At the r2SCAN level, CoRu3Al4 (I4/mmm) shows a plasma energy ħω_p of 5.15 eV, a √⟨v_F²⟩ of 4.67 ×10⁵ m/s, a ρλ of 9.92 ×10⁻¹⁶ Ω m², a plasma frequency along the direction where it is lowest of 5.02 eV, a maximum plasma energy ħω_p of 5.40 eV and a resistivity × MFP along the best axis of 9.24 ×10⁻¹⁶ Ω m².
At the r2SCAN level, BaCaLa2Ir (P4/mmm) shows a plasma energy ħω_p of 2.58 eV, a √⟨v_F²⟩ of 3.65 ×10⁵ m/s, a ρλ of 28.6 ×10⁻¹⁶ Ω m², a plasma frequency along the direction where it is lowest of 2.55 eV, a maximum plasma energy ħω_p of 2.65 eV and a resistivity × MFP along the best axis of 25.2 ×10⁻¹⁶ Ω m².